{"formula": "strontium beryllium sulfide (Sr₂BeS₃)", "sg": "No. 62", "case": "vanadium-on-Sr substitution", "xc": "r2SCAN, against HSE06's band edges", "donor depth below Ec [eV]": 1.97, "acceptor level above the VBM [eV]": 3.04, "deepest-level depth for V [eV]": 1.32}
{"formula": "sodium phosphide (NaP₁₅)", "sg": "No. 2", "xc": "r2SCAN+SOC", "undoped electrical conductivity over relaxation time along the best-conducting direction at 900 K [×10¹⁸ per Ω m s]": 0.0014, "undoped electrical conductivity normalised by relaxation time τ (second principal axis, 900 K) [×10¹⁸ per Ω m s]": 0.00065, "smallest principal value of intrinsic σ/τ at 900 K [×10¹⁸ per Ω m s]": 0.00044}
{"formula": "potassium molybdenum chloride (K₃Mo₂Cl₉)", "sg": "No. 176", "case": "(11-20) facet", "xc": "r2SCAN+U+rVV10", "surface formation energy [J m-2]": 0.2}
{"formula": "Y₄GeO₈", "sg": "No. 62", "case": "Hᵢ, at the allowed chemical potentials that minimize its formation energy", "xc": "r2SCAN with HSE06 band edges", "formation energy in the +1 charge state with the Fermi level at the valence band maximum [eV]": -1.45, "formation energy in the -1 charge state with the Fermi level at the valence band maximum [eV]": 4.53}
{"formula": "ordered Mg₀.₅Cd₀.₅S", "sg": "No. 160", "case": "calculated at 300 K", "xc": "r²SCAN", "lattice thermal conductivity along the a axis within a single 100 nm grain [W/(m K)]": 8.9, "lattice thermal conductivity along the b axis within a single 100 nm grain [W/(m K)]": 8.9, "single-grain lattice thermal conductivity κl (c axis, 100 nm grain) [W/(m K)]": 3.7}
{"formula": "Sc4Ag3Au", "sg": "P4/mmm", "xc": "r²SCAN", "mean Bader basin volume V_Bader of Sc [Å^3]": 11.8, "mean Bader basin volume V_Bader of Ag [Å^3]": 27.4, "mean Bader basin volume V_Bader of Au [Å^3]": 28.7}
{"formula": "silver aluminum tin telluride (AgAlSnTe₄)", "sg": "No. 82", "xc": "r²SCAN", "bulk modulus B [GPa]": 27}
{"formula": "YbRh₂ intermetallic", "sg": "No. 227", "case": "Ir(Rh), site fraction 1/16", "xc": "r²SCAN", "remark": "4f moments left out", "average DOS within approximately ±0.4 eV of the Fermi level [states/eV per atom]": 0.877, "spin polarization near the Fermi level [%]": -9.99, "largest local magnetic moment (spin contribution) [Bohr magnetons]": 0.193}
{"formula": "AlGaNAs", "sg": "Pmc21", "xc": "PET-OMat-S (machine-learned potential)", "isotropic aggregate VS [km s⁻¹]": 3.567, "ΘD (elastic) [K]": 463.9}
{"formula": "Ba6RhN2Br3", "sg": "C2/m", "xc": "HSE", "computed band gap [eV]": 1.8}
{"formula": "Ca₄YAu₅ intermetallic", "sg": "No. 123", "xc": "r²SCAN", "computed Eg (with SOC) [eV]": 0.00}
{"formula": "RbSeS4", "sg": "P-1", "xc": "r2SCAN+rVV10", "Rb 4p orbital occupancy per atom": 6.0, "Rb 4p-band center vs. VBM (occupied states) [eV]": -11.08, "Se 4p orbital occupancy per atom": 3.9, "Se 4p-band center vs. VBM (occupied states) [eV]": -4.04, "S 3p orbital occupancy per atom": 4.3, "S 3p-band center vs. VBM (occupied states) [eV]": -3.75}
{"formula": "Ti2IrPd", "sg": "P4/mmm", "xc": "r²SCAN", "distance between the nearest titanium and iridium atoms [angstrom]": 2.73, "distance between the nearest titanium and palladium atoms [angstrom]": 2.73}
{"formula": "barium silver bromide (BaAg₂Br₈)", "sg": "No. 97", "case": "uniaxial strain ε = +2% along [110]", "xc": "r2SCAN50+SOC", "remark": "doubtful: it relaxed to a cell whose proportions differ from the given one's by over 8%", "mean atomic volume [Å^3/atom]": 34}
{"formula": "ytterbium chloride (YbCl₂)", "sg": "No. 61", "xc": "optB86b-vdW", "enthalpy of formation [eV/atom]": -2.5, "measured": "formation enthalpy = -2.76 eV/atom (298 K)"}
{"formula": "potassium holmium yttrium selenide (K₂HoYSe₄)", "sg": "No. 10", "xc": "r2SCAN+rVV10", "remark": "4f levels left out", "energy above the convex hull [meV atom⁻¹]": 0.0, "density [g cm⁻³]": 4.75}
{"formula": "indium bromide (In₄Br₇)", "sg": "No. 15", "xc": "HSE", "computed band gap [eV]": 2.8}
{"formula": "V3N2", "sg": "R-3c", "xc": "GGA-PBEsol", "second-order elastic constant C33 [GPa]": 467.2, "second-order elastic constant C44 [GPa]": 144.8, "Poisson's ratio νH in the Hill approximation": 0.296, "longitudinal wave velocity of the polycrystalline aggregate [km s⁻¹]": 8.879, "isotropic aggregate VS [km s⁻¹]": 4.781, "ΘD (elastic) [K]": 748.9}
{"formula": "γ′-Ni3Al", "sg": "Pm-3m", "xc": "BEEF-vdW", "bulk modulus B [GPa]": 173, "measured": "bulk modulus = 174 GPa"}
{"formula": "CsHgAsSe3", "sg": "P21/c", "xc": "r2SCAN+rVV10 shifted to the HSE06 gap", "refractive index extrapolated to infinite wavelength": 2.53, "electronic part of the relative permittivity (εel)": 6.40, "RI at 589 nm": 2.84, "optical birefringence (λ → ∞)": 0.217, "Δn at 589 nm": 0.251, "E_onset (direct absorption, α = 1/μm) [eV]": 2.41}
{"formula": "TaMnFe intermetallic", "sg": "No. 74", "xc": "r²SCAN", "small-sphere absorption in water over the 400–700 nm range [μm²/μm³]": 11, "small-sphere absorption in water over the 700–1350 nm range [μm²/μm³]": 2.8}
{"formula": "La₂O₂Te", "sg": "No. 194", "xc": "HSE", "computed band gap [eV]": 1.9}
{"formula": "strontium calcium ruthenium oxide (Sr₃CaRu₂O₉)", "sg": "No. 14", "xc": "HSE", "computed band gap [eV]": 2.6}
{"formula": "Pmn2₁ WTe₂(001)/P4/nmm SrHCl(001) interface", "xc": "r2SCAN+rVV10 with HSE06 band edges", "remark": "this method failed a lab check: a barrier's change between two metals on one substrate", "Schottky barrier to the conduction band [eV]": 2.64, "Schottky barrier to the valence band [eV]": 2.40}
{"formula": "Li2ZnSiSe4", "sg": "I-4", "xc": "r²SCAN", "energy above the convex hull [meV atom⁻¹]": 0.0, "cohesive energy of the solid [eV/atom]": 3.42, "density [g cm⁻³]": 3.86}
{"formula": "LaIrCuAl₅ intermetallic", "sg": "No. 44", "xc": "r²SCAN", "mean atomic volume [Å^3/atom]": 18}
{"formula": "KMnP₄O₁₂", "sg": "No. 12", "xc": "r2SCAN+U and HSE06", "static εr": 5}
{"formula": "calcium bismuth fluoride (CaBi₂F₁₂)", "sg": "No. 2", "case": "electron carriers", "xc": "HSE06+SOC", "Seebeck coefficient α for a doping density of 1e+18/cm³ at 900 K [uV/K]": -649, "Seebeck coefficient α for a doping density of 1e+19/cm³ at 900 K [uV/K]": -451, "Seebeck coefficient α for a doping density of 1e+20/cm³ at 900 K [uV/K]": -256, "Seebeck coefficient α for a doping density of 1e+21/cm³ at 900 K [uV/K]": -83}
{"formula": "C₆H₂₀N₄Si", "sg": "No. 2", "xc": "r2SCAN+rVV10", "electron effective mass m* [m0]": 0.80}
{"formula": "Nb3W(PO4)6", "sg": "R3", "xc": "r2SCAN+U", "magnetization M [Bohr magnetons per atom]": 0.1}
{"formula": "calcium yttrium selenide (CaY₅Se₆)", "sg": "No. 12", "case": "(131) facet, CaY₅Se₆-terminated, with CaY₅Se₆ beneath", "xc": "r²SCAN", "surface formation energy [J m-2]": 0.5}
{"formula": "chromium germanide (CrGe₃)", "sg": "No. 51", "xc": "r²SCAN", "maximum on-site magnetic moment [Bohr magnetons]": 3.29, "net magnetization [T]": 0.00, "absolute spin polarisation at the Fermi level [%]": 0.00}